First-principles data

Compound	Symmetry	Functional	Result
Ho<sub>4</sub>Ga<sub>2</sub>AlSi<sub>2</sub>	Cm, #8	r2SCAN	conventional cell volume (Z = 2) 383.4 Å³
Na<sub>2</sub>YAsO<sub>4</sub>	P2/m, #10	optB86b-vdW	conventional cell volume 104.0 Å³; number of atoms in the cell 8; volume per atom 13.00 Å³